When monoclinic Gd₂NiGe₂ (C2/m, monoclinic) is calculated with DFT-r2SCAN (remark: the magnetic order is undecided), the magnetic moment is 0.00 μB per formula unit.
We ran DFT (LDA) on orthorhombic VNi₂ (Cmcm, orthorhombic) and found that its magnetic moment is 0.16 μB per formula unit.